ScPd9Bi2 (P4/mmm) | r2SCAN | real part ε_1 of the complex permittivity for 633 nm light -0.98 | imaginary part of the dielectric function at 633 nm 34
Ba2YTaO6 (Fm-3m) | HSE06+D3 (remark: of the electrons alone, at long wavelengths) | refractive index n 2.02 | refractive index anisotropy (Δn) 0.000
Ti4GaC2P (P-6m2) | r2SCAN | carbon 2p occupation number per atom 3.4 | E_F-referenced center of mass of the occupied C 2p partial DOS -3.31 eV | phosphorus 3p occupation number per atom 3.8 | E_F-referenced center of mass of the occupied P 3p partial DOS -3.39 eV
KTlCdCl6 (P312) | r2SCAN+rVV10 | volume 29.1 A^3/atom
CaUV2O9 (Pmn21) | r2SCAN | electric field gradient (EFG) V_zz at calcium nuclei -1.90 ×10²¹ V/m² | asymmetry parameter of the electric field gradient at Ca 1 | abs(C_Q) for Ca 1.87 MHz | highest-frequency Ca NQR line 0.358 MHz | electric field gradient (EFG) V_zz at uranium nuclei 82.9 ×10²¹ V/m² | asymmetry parameter of the electric field gradient at U 0.30
YCdIn2 (C2/m) | r2SCAN | D(E) averaged from about 0.4 eV below to about 0.4 eV above E_F 0.348 states/eV per atom | largest normal-mode wavenumber at the simulation cell's Brillouin-zone center 174.0 cm^-1
LaInGeSe4 (P2_1) | r2SCAN + spin-orbit coupling | magnitude of the valence-band spin splitting 15 meV | VB spin-splitting coefficient α 0.18 eV Å | conduction-band spin splitting 0.00 meV | conduction-band spin-splitting coefficient α 0.08 eV Å
Na6U2Mo4O21 (P-1) | r2SCAN | elastic constant C24 -2.5 GPa | elastic constant C25 -5.8 GPa | elastic constant C26 5.1 GPa | elastic constant C34 6.5 GPa | elastic constant C35 -15.5 GPa | elastic constant C36 -3.1 GPa